Computed values

Zr4RhCo in I422 | r²SCAN | unit cell volume 230.2 Å³ | number of formula units Z 2
PdPt4 in C2/m | GGA-PBEsol | volume of the conventional unit cell (10 atoms) 149.0 Å³
CuBeCr4S8 in F-43m | r²SCAN | unit cell volume 934.6 Å³ | number of formula units Z 4
ScHf2NbN4 in Cmmm | r²SCAN | volume of the conventional unit cell (16 atoms) 180.2 Å³
Rb2Na2TeSe in P4mm | r²SCAN+rVV10 | unit cell volume 200.7 Å³ | number of formula units Z 1
ZnAl10O16 in R3m | r²SCAN | unit cell volume (hexagonal axes, Z = 3) 751.7 Å³ | volume per atom 9.280 Å³
Pb2BiNbO6 in C2/m | MACE-MPA-0 (machine-learned potential) | unit cell volume 311.1 Å³ | number of atoms in the cell 20
ThGa2 in I41/amd | GGA-PBEsol | cell volume (12 atoms) 258.7 Å³ | volume per atom 21.56 Å³
Co2NiPd in P21/m | PET-OMat-S (machine-learned potential) | volume of the conventional unit cell 96.78 Å³ | number of atoms in the cell 8
V3B2 in P4/mbm | DFT-LDA | unit cell volume (10 atoms) 93.80 Å³
orthorhombic perovskite sodium metatantalate in Pnma | SevenNet-0 (machine-learned potential) | unit-cell volume (Z = 4) 242.9 Å³
Hf2CrNi9 in P4/mmm | r²SCAN | unit cell volume 145.0 Å³ | number of atoms in the cell 12
K2SiAsP in Ima2 | PBEsol+D3(BJ) | cell volume V (Z = 4) 523.9 Å³
TiW2Ru5Al2 in P4/mmm | r²SCAN | unit cell volume 140.9 Å³ | number of atoms in the cell 10
1T-platinum disulphide | rev-vdW-DF2 | volume of the conventional unit cell 54.50 Å³ | number of atoms in the cell 3
CdHg2Zn2S5 in R3m | vdW-DF2 | unit-cell volume (hexagonal axes) 780.2 Å³ | number of formula units Z 3 | volume per atom 26.01 Å³